DFT results

| compound | space group | theory | remark | E_form [eV/atom] |
|---|---|---|---|---|
| cubic Li₆CaBr₈ | Fm3̄m | r²SCAN | - | -1.83 |
| monoclinic PtPd₃P | C2/m | GGA-PBEsol | - | -0.40 |
| orthorhombic Ba₂Pt₃Zn₅ | Ibam | r²SCAN | - | -0.59 |
| monoclinic C₁₆H₂₄Cl₄N₂Pd | C2 | r2SCAN+rVV10 | - | -0.23 |
| monoclinic Mn₂GeO₅ | C2/c | r2SCAN+U | - | -1.92 |
| hexagonal LaNiIn | P6̄2m | r2SCAN+rVV10 | - | -0.50 |
| Ni2SeS | P21/m | r2SCAN+rVV10 | - | -0.42 |
| monoclinic Mg₆Tl₃InGa₆ | C2 | vdW-DF2 | doubtful: it includes the strain energy of another functional's geometry | 0.09 |
| orthorhombic AlSeI | Pca2₁ | r2SCAN+rVV10 | - | -0.90 |
| tetragonal ZnInGaTe₄ | I4̄ | rev-vdW-DF2 | - | -0.45 |
| rhombohedral Co₆Ga | R3̄ | r²SCAN | - | -0.02 |
| orthorhombic Mg₃TiAu₄ | Pmmm | r²SCAN | - | -0.56 |